Calculated properties

HSE06+SOC gives valence-band holes in β-BaCu₄S₃ a Seebeck coefficient at 900 K (doping 1e+18 per cm³) of 533 μV/K, a Seebeck coefficient at 900 K (doping 1e+19 per cm³) of 398 μV/K, a Seebeck coefficient at 900 K (doping 1e+20 per cm³) of 211 μV/K and a Seebeck coefficient at 900 K (doping 1e+21 per cm³) of 81 μV/K.

DFT-r2SCAN predicts that HfZr₃CN₃ (space group Pm-3m) has a states at the Fermi level per eV per atom of its element (Hf 5d) of 0.47, a states at the Fermi level per eV per atom of its element (Zr 4d) of 0.43, a states at the Fermi level per eV per atom of its element (C 2p) of 0.15 and a states at the Fermi level per eV per atom of its element (N 2p) of 0.095.

HSE06+D3(BJ) gives NbCl3Br (space group C2/m) a theoretical widest gap near the Fermi level of 2.002 eV and a theoretical gap between filled and empty levels of 2.002 eV.

DFT-HSE06 gives interstitial S in SnGeS3 (space group P21/c) a transition level above valence band (+2/0) of 0.32 eV, a transition level below conduction band (+2/0) of 1.84 eV, a transition level above valence band (0/-2) of 0.95 eV and a transition level below conduction band (0/-2) of 1.21 eV.